DFT results

TiCoRuSn in F-43m was studied in r2SCAN + spin-orbit coupling, where its magnetocrystalline anisotropy constant equals -0.19 MJ/m³ and its magneto-crystalline anisotropy energy E_MCA equals -0.071 meV per magnetic atom.

Within r2SCAN + spin-orbit coupling, Cr2 Ni5 Rh2 in C2/m is found to have a magnetocrystalline anisotropy constant of 0.67 MJ/m³ and a magneto-crystalline anisotropy energy E_MCA of 0.22 meV per magnetic atom.

Within r2SCAN + spin-orbit coupling, Mn2 Si2 Sr1 in I4/mmm is found to have a magnetocrystalline anisotropy constant of 0.35 MJ/m³ and a magneto-crystalline anisotropy energy E_MCA of 0.10 meV per magnetic atom.

Mn1 Se4 Te1 in P2/m was studied in r2SCAN + spin-orbit coupling, where its magnetocrystalline anisotropy constant equals 0.56 MJ/m³, its magneto-crystalline anisotropy energy E_MCA equals 0.50 meV per magnetic atom, its anisotropy field equals 5.8 T, its magnetic hardness parameter equals 3.44, its theoretical (BH)_max equals 12 kJ/m³ and its spin magnetization equals 0.24 T.

Mo1 Pt6 V1 in C2/m was studied in r2SCAN + spin-orbit coupling, where its magnetocrystalline anisotropy constant equals 0.59 MJ/m³ and its magneto-crystalline anisotropy energy E_MCA equals 0.44 meV per magnetic atom.

Within r2SCAN + spin-orbit coupling, Cu2 Mn1 S2 Sn1 Te2 in C2 is found to have a magnetocrystalline anisotropy constant of 0.17 MJ/m³ and a magneto-crystalline anisotropy energy E_MCA of 0.21 meV per magnetic atom.

Within r2SCAN + spin-orbit coupling, Cr3 Ir1 V4 in P4/mmm is found to have a magnetocrystalline anisotropy constant of 0.50 MJ/m³, a magneto-crystalline anisotropy energy E_MCA of 0.046 meV per magnetic atom and a spin magnetization of 0.08 T.

Within r2SCAN + spin-orbit coupling, Cr1 Rh8 in I4/mmm is found to have a magnetocrystalline anisotropy constant of -0.62 MJ/m³ and a magneto-crystalline anisotropy energy E_MCA of -0.47 meV per magnetic atom.